Computed values

formula & symmetry & theory & result \\
\hline
HfCo$_4$Ga$_3$ intermetallic & I4/mmm & PET-OMat-S (machine-learned potential) & conventional cell volume (Z = 2) 205.4 Å³; volume per atom 12.83 Å³ \\
Ba$_2$ZnAlSi$_2$ (barium zinc aluminum silicide) & Pmm2 & DFT (r2SCAN) & unit cell volume (6 atoms) 163.9 Å³; volume per atom 27.32 Å³ \\
barium squarate & I4$_1$/a & DFT (r2SCAN) & conventional cell volume 484.9 Å³; number of formula units Z 4; volume per atom 13.47 Å³ \\
K2La(NO3)5·2H2O & Fdd2 & DFT (r2SCAN) & unit cell volume (232 atoms) 2970 Å³ \\